Computed values

r²SCAN predicts that a calcium metagermanate perovskite(120) slab [Pnma, no. 62] (O termination above O and Ca2Ge2O2) has a displacement of surface oxygen atoms away from the middle of the slab of 0.42 Å.

r²SCAN+U predicts that Ba2LuUO6 [I4/m] has an effective mass of conduction electrons within the a–b plane of 4.4 mₑ and an effective electron mass in the c direction of 3.4 mₑ.

r²SCAN+D4 predicts that krypton [Fm-3m, no. 225] (remark: doubtful: it includes the strain energy of another functional's geometry) has an energy with respect to the hexagonal close-packed structure of -1.60 meV atom⁻¹.

r²SCAN predicts that Sc2Se2S [Immm, no. 71] has a Γ-point frequency of the computational cell's topmost phonon branch of 309.7 cm^-1.

r²SCAN gives GaAl3O6 [R-3] an average QTAIM charge of Ga of 2.01 e, an average QTAIM charge of Al of 2.59 e and an average QTAIM charge of O of -1.63 e.

HSE06 predicts that Ce4C2I2Br3 [C2/m, no. 12] has a calculated band-gap energy of 0.0 eV.

r²SCAN+rVV10 gives Rb8O3Cl2 [C2/m] a rubidium 4p occupation number per atom of 6.0, a rubidium 4p band centre (filled states only, valence band top at zero) of -11.10 eV, an oxygen 2p occupation number per atom of 5.4, an oxygen 2p band centre (filled states only, valence band top at zero) of -0.27 eV, a chlorine 3p occupation number per atom of 5.8 and a chlorine 3p band centre (filled states only, valence band top at zero) of -3.97 eV.

r²SCAN+U and HSE06 gives CuMn2(PO4)2 [P-1, no. 2] an ω_LO,max of 1161 cm^-1.

r²SCAN gives Zr4Ti2In3C3 [C2/c, no. 15] an orbital-resolved DOS at E_F for Zr 4d (eV⁻¹ per Zr atom) of 0.39, an orbital-resolved DOS at E_F for Ti 3d (eV⁻¹ per Ti atom) of 0.54, an orbital-resolved DOS at E_F for In 5s (eV⁻¹ per In atom) of 0.029, an orbital-resolved DOS at E_F for In 5p (eV⁻¹ per In atom) of 0.11 and an orbital-resolved DOS at E_F for C 2p (eV⁻¹ per C atom) of 0.026.

r²SCAN+rVV10 predicts that C16H8MnN10O4 [P21/c] has a paramagnetic Curie temperature θ_p of -0.78 K.

r²SCAN+rVV10 with HSE06 band edges gives cubic YN (100) deposited on tetragonal AlInP2 (001) [zincblende (100)] an electron barrier from AlInP2 into YN of -1.76 eV.

r²SCAN+rVV10 with HSE06 band edges predicts that the bcc W (111)/β-BaO2H2 (10-1) contact (remark: this method failed a lab check: a barrier's change between two metals on one substrate) has a Schottky barrier Φ_n of 2.28 eV and a Schottky barrier Φ_p of 4.20 eV.

r²SCAN+rVV10 with HSE06 band edges gives Sn(Be) in Ag2BeSnSe4 [I-42m, no. 121] (defect formation energy minimized over growth conditions) (remark: further charges may be stable) a formation energy (charge +2, Fermi level at VBM) of 0.23 eV and a formation energy (charge 0, Fermi level at VBM) of 1.36 eV.

r²SCAN + spin-orbit coupling predicts that CrB-type tantalum monoboride (remark: The undoped crystal's own electrons and holes change the coefficient by 10 μV/K or more up to 10²¹ per cm³ at 300 K, up to 10²¹ at 600 K and up to 10²¹ at 900 K, and the second set's often at heavier doping and lower temperature too. Those values, of which some even have their sign reversed, hang on the overlap, and on giving electrons and holes the same relaxation time. r2SCAN can close a real gap. HSE06 gives these bands no gap) has an undoped thermopower at 300 K with ∇T along a of -12 μV K⁻¹, an undoped thermopower at 600 K with ∇T along a of -22 μV K⁻¹, an undoped thermopower at 900 K with ∇T along a of -29 μV K⁻¹, an undoped b-axis Seebeck coefficient at 300 K of -16 μV K⁻¹, an undoped b-axis Seebeck coefficient at 600 K of -31 μV K⁻¹ and an undoped b-axis Seebeck coefficient at 900 K of -43 μV K⁻¹.

r²SCAN predicts that a Sr3Tl5(110) slab [Cmcm, no. 63] (a half layer of Tl termination above Tl) has an isotropic part of the surface stress tensor (positive for tension) of 0.4 N/m.

r²SCAN predicts that elemental manganese [P4132, no. 213] has a maximum local magnetic moment of 3.76 Bohr magnetons, a saturation magnetic polarisation J_s of 0.00 T and a magnitude of the spin polarisation P at the Fermi energy of 0.00 %. Measurements on Mn (α) find an ordered moment of 1.9 μB (for Mn, site I).